Computed values

Within r²SCAN+rVV10, Cu₃Al(001) [Pmmn] on a LaGa₂(0001) [P6/mmm] substrate is found to have a work per unit area to separate the interface into two free surfaces of 2.51 J/m2, a shortest interfacial contact distance of 2.43 Å and a ΔΦ (film relative to the substrate) of 0.479 eV.

Within r²SCAN+rVV10, Fm-3m Pt(100) on Fm-3m ScN(100) (remark: this method failed a lab check: work of separation) is found to have a work per unit area to separate the interface into two free surfaces of 2.89 J/m2.

CaZrO₃(010) [Pnma] on a MgSiAs₂(100) [I4̄2d] substrate was studied in r²SCAN+rVV10, where its work per unit area to separate the interface into two free surfaces equals 1.67 J/m2, its shortest interfacial contact distance equals 1.65 Å and its interface dipole Δ equals -1.33 eV.

MgO₂H₂(0001) [P3̄m1] on a Si(100) [Fd3̄m] substrate was studied in r²SCAN+rVV10, where its work per unit area to separate the interface into two free surfaces equals 0.261 J/m2, its shortest interfacial contact distance equals 2.50 Å and its interface dipole Δ equals -0.555 eV.

P-6m2 WC(10-10) on Fm-3m Ca(111) was studied in r²SCAN+rVV10, where its work per unit area to separate the interface into two free surfaces equals 2.99 J/m2, its shortest interfacial contact distance equals 2.43 Å and its ΔΦ (film relative to the substrate) equals 2.45 eV.

CaSb₂O₆(101̄1) [P3̄1m] on an InSe(0001) [P6₃/mmc] substrate was studied in r²SCAN+rVV10, where its work per unit area to separate the interface into two free surfaces equals 0.298 J/m2, its shortest interfacial contact distance equals 2.83 Å and its interface dipole Δ equals 0.398 eV.

Within r²SCAN+rVV10, I-42d ZnSnAs2(110) on F-43m BAs(110) is found to have a work per unit area to separate the interface into two free surfaces of 1.34 J/m2, a shortest interfacial contact distance of 2.05 Å and an interface dipole Δ of -0.64 eV.

Within r²SCAN+rVV10, NdB₆(111) [Pm3̄m] on a TiC(100) [Fm3̄m] substrate is found to have a work per unit area to separate the interface into two free surfaces of 1.85 J/m2, a shortest interfacial contact distance of 1.65 Å and a ΔΦ (film relative to the substrate) of -0.64 eV.